Pa₆C₅H [C2/m, No. 12] by r²SCAN → formation energy relative to the convex hull 0.0 meV per atom, atomisation energy per atom 7.10 eV atom⁻¹, DOS at the Fermi level 0.62 per eV per atom, unrenormalised electronic heat capacity coefficient 17.4 mJ/(mol K²), density 12.57 g/cm3, formation energy per atom including spin-orbit coupling -0.588 eV atom⁻¹